Task: estimate the PET-MAD-S 1.6 (machine-learned potential) result for ordered Hf0.5Ti0.5Rh3 [P4/mmm] (-2.4% (001) biaxial strain).
Answer: energy relative to the unstrained cell 18.44 meV/atom and mean in-plane stress, positive in tension -8.873 GPa